Computed values

HSE06 predicts that a P–B defect pair (P(Si)–B(C)) in zinc blende SiC has a magnetic moment (q = +1) of 1 Bohr magnetons and a magnetic moment (q = 0) of 0 Bohr magnetons.
HSE06 gives a Se–N defect pair (Se(As)–N(As)) in zinc blende GaAs a magnetic moment (q = +1) of 0 Bohr magnetons.
HSE06 gives a vacancy–Al defect pair (Va(Zn)–Al(Zn)) in ZnTe (zinc telluride) (No. 216) a magnetic moment (q = 0) of 1 Bohr magnetons and a magnetic moment (q = -1) of 0 Bohr magnetons.
HSE06 predicts that a Sc–S defect pair (Sc(Hf)–S(O)) in m-HfO2 (remark: a level of S_O–Sc_Hf may be missing) has a magnetic moment (q = +3) of 0 Bohr magnetons, a magnetic moment (q = +1) of 0 Bohr magnetons and a magnetic moment (q = -1) of 0 Bohr magnetons.
HSE06 predicts that a Zr–Ga defect pair (Zr(Si)–Ga(Si)) in low quartz (SiO2) has a magnetic moment (q = 0) of 1 Bohr magnetons and a magnetic moment (q = -1) of 0 Bohr magnetons.
HSE06 gives a La–Ca defect pair (La(Al)–Ca(Al)) in corundum (Al2O3) (remark: the host may rearrange around Ca_Al–La_Al(+1); another spin is within 0.1 eV) a magnetic moment (q = +1) of 2 Bohr magnetons.
HSE06 gives a vacancy–P defect pair (Va(Hf)–P(Si)) in zircon-type HfSiO4 (remark: the host may rearrange around P_Si–v_Hf(+1); P_Si–v_Hf can rearrange into a lower defect) a magnetic moment (q = +1) of 0 Bohr magnetons.
HSE06 predicts that a magnesium divacancy (Va(Mg)–Va(Mg)) in periclase (MgO) has a magnetic moment (q = -2) of 2 Bohr magnetons and a magnetic moment (q = -3) of 1 Bohr magnetons.
HSE06 gives a vacancy–Si defect pair (Va(Al)–Si(Al)) in zinc blende AlAs (No. 216) (remark: Si_Al–v_Al can rearrange into a lower defect) a magnetic moment (q = -1) of 1 Bohr magnetons and a magnetic moment (q = -2) of 0 Bohr magnetons.
HSE06 predicts that a Zn–Sc defect pair (Zn(Ga)–Sc(Ga)) in wurtzite GaN (No. 186) has a magnetic moment (q = 0) of 1 Bohr magnetons and a magnetic moment (q = -1) of 0 Bohr magnetons.
HSE06 gives Mo on W's site next to a vacancy of S in 2H-WS2 (P63/mmc) a magnetic moment (q = 0) of 0 Bohr magnetons and a magnetic moment (q = -1) of 1 Bohr magnetons.
HSE06 gives a Ca–C defect pair (Ca(Ga)–C(O)) in monoclinic Ga2O3 (remark: the host may rearrange around C_O–Ca_Ga(+1)) a magnetic moment (q = +1) of 0 Bohr magnetons.